We ran r2SCAN+rVV10 on tetragonal BaSe2 (space group I41/amd) and found that its Ba-site Vzz is 5.61 ×10²¹ V/m², its quadrupole asymmetry parameter for barium is 0.00, its Ba quadrupolar coupling constant CQ (absolute value) is 32.0 MHz, its highest Ba NQR frequency is 16.0 MHz, its Se-site Vzz is 56.4 ×10²¹ V/m² and its quadrupole asymmetry parameter for selenium is 0.01.